According to r2SCAN, TaNb5AlSn (Pmm2) has a conventional cell volume of 144.3 Å³ and a number of atoms in the cell of 8.
According to PBE, Cu₂PbO₂ (No. 15) has a conventional cell volume (Z = 4) of 315.6 Å³.
At the r2SCAN level, RuCuAl₄ (No. 97) shows a unit cell volume (Z = 2) of 181.9 Å³.
At the r2SCAN level, ZnGa₂GeN₄ (No. 111) shows a unit cell volume (8 atoms) of 90.56 Å³.
At the PBE level, VCo (No. 123) shows a volume of the conventional unit cell (2 atoms) of 23.42 Å³ and a volume per atom of 11.71 Å³.
At the PBE level, thorium hexaboride (No. 221) shows a volume of the conventional unit cell (Z = 1) of 69.37 Å³.
At the r2SCAN level, HfPt₂Ni (No. 123) shows a cell volume V (Z = 1) of 60.12 Å³.
At the r2SCAN+rVV10 level, SmPoCl (No. 129) shows a cell volume (6 atoms) of 164.2 Å³.
According to r2SCAN, AuRhSe₂ (No. 194) has a volume of the conventional unit cell (8 atoms) of 175.9 Å³ and a volume per atom of 21.99 Å³.
At the PET-OMAD-S (machine-learned potential) level, Mg₂Zn₃CdSSe₅ (No. 156) shows a volume of the conventional unit cell (Z = 1) of 287.4 Å³ and a volume per atom of 23.95 Å³.
At the r2SCAN level, NaLi₂As (No. 194) shows a unit-cell volume (8 atoms) of 134.2 Å³.
According to rev-vdW-DF2, Hf3Sn2Se7Te3 (P3m1) has a unit cell volume of 408.9 Å³ and a number of formula units Z of 1.
According to rev-vdW-DF2, Sn2Ge2SSe3 (Pm) has a cell volume V of 197.5 Å³ and a number of formula units Z of 1.
According to PET-OMat-S (machine-learned potential), LiAuPbAl (F-43m) has a unit cell volume (Z = 4) of 338.8 Å³.
At the r2SCAN level, BaAgIn₂ (No. 160) shows a conventional cell volume (hexagonal axes, 12 atoms) of 374.1 Å³ and a volume per atom of 31.17 Å³.
According to r2SCAN, La₈CoRh₂Au (No. 10) has a volume of the unit cell of 380.4 Å³ and a number of formula units Z of 1.
At the rev-vdW-DF2 level, Sb4Te3Se3 (Cm) shows a conventional cell volume of 614.8 Å³ and a number of formula units Z of 2.
At the PET-OMat-S (machine-learned potential) level, La₂CoIn₅Ga₅ (No. 119) shows a cell volume V (Z = 2) of 620.5 Å³.
At the PBE+D3 level, AlBP2 (P-6m2) shows a unit cell volume of 83.10 Å³ and a number of formula units Z of 1.
At the r2SCAN level, GaTaBr₈ (No. 63) shows a cell volume V of 1401 Å³ and a number of formula units Z of 4.
According to HSE06, Cd5ZnS4Te2 (P3m1) has a cell volume (12 atoms) of 331.1 Å³.
According to PBE, PbRuO₃ (No. 160) (remark: not the ground state) has a unit cell volume (hexagonal axes, Z = 3) of 192.8 Å³.
According to r2SCAN, Li2WAl (P4/nmm) has a unit cell volume of 138.4 Å³ and a number of formula units Z of 2.
According to r2SCAN, Hf₂ZrSnN (No. 63) has a conventional cell volume of 355.8 Å³ and a number of formula units Z of 4.